AlO$_{6}$TeY in P$\bar{3}$1c, #163, 300 K; DFT-r2SCAN; upper cut-off frequency enclosing 50% of the integrated spectral thermal conductivity κ(ω) for 100 nm grains: 103 cm^-1; upper cut-off frequency enclosing 90% of the integrated spectral thermal conductivity κ(ω) for 100 nm grains: 260 cm^-1
O$_{12}$PtSc$_{6}$ in R$\bar{3}$, #148, 600 K; DFT-r2SCAN; upper cut-off frequency enclosing 50% of the integrated spectral thermal conductivity κ(ω) for 100 nm grains: 83 cm^-1; upper cut-off frequency enclosing 90% of the integrated spectral thermal conductivity κ(ω) for 100 nm grains: 354 cm^-1
FO$_{12}$Se$_{4}$Y$_{3}$ in P6$_{3}$, #173, 300 K; DFT-r2SCAN; upper cut-off frequency enclosing 50% of the integrated spectral thermal conductivity κ(ω) for 100 nm grains: 41 cm^-1; upper cut-off frequency enclosing 90% of the integrated spectral thermal conductivity κ(ω) for 100 nm grains: 178 cm^-1
CaNb4O11 in P6322, at 300 K; DFT-r2SCAN; upper cut-off frequency enclosing 50% of the integrated spectral thermal conductivity κ(ω) for 100 nm grains: 76 cm^-1; upper cut-off frequency enclosing 90% of the integrated spectral thermal conductivity κ(ω) for 100 nm grains: 313 cm^-1